Computed values

Crystal; Symmetry; Method; Magnetic moment [μB/formula unit]
CuGaTeS; I212121; DFT-r2SCAN; 0.00